With Boltzmann equation in PET-MAD, on a structure that the potential relaxed and DFT didn't, we obtain for Ge2ON2 in Amm2 (temperature: 300) a mean lattice thermal conductivity at 300 K by the Boltzmann equation in a learned potential of 24.46 W/(m K), a lattice thermal conductivity in its best direction at 300 K by the Boltzmann equation in a learned potential of 41.93 W/(m K), a lattice thermal conductivity in its worst direction at 300 K by the Boltzmann equation in a learned potential of 15.00 W/(m K), a ratio of the best direction's lattice thermal conductivity to the worst's at 300 K by the Boltzmann equation in a learned potential of 2.80, a mean lattice thermal conductivity with one isotope of each element at 300 K by the Boltzmann equation in a learned potential of 26.02 W/(m K) and a mean width of the phonons, as a share of their frequency, at 300 K by the Boltzmann equation in a learned potential of 0.74 %.
Calculations on HfCs$_2$O$_3$ in Cmcm (temperature: 300) with Boltzmann equation in PET-MAD, on a structure that the potential relaxed and DFT didn't yield a mean lattice thermal conductivity at 300 K by the Boltzmann equation in a learned potential of 1.36 W/(m K), a lattice thermal conductivity in its best direction at 300 K by the Boltzmann equation in a learned potential of 2.60 W/(m K), a lattice thermal conductivity in its worst direction at 300 K by the Boltzmann equation in a learned potential of 0.71 W/(m K), a ratio of the best direction's lattice thermal conductivity to the worst's at 300 K by the Boltzmann equation in a learned potential of 3.68, a mean lattice thermal conductivity with one isotope of each element at 300 K by the Boltzmann equation in a learned potential of 1.36 W/(m K) and a mean width of the phonons, as a share of their frequency, at 300 K by the Boltzmann equation in a learned potential of 5.50 %.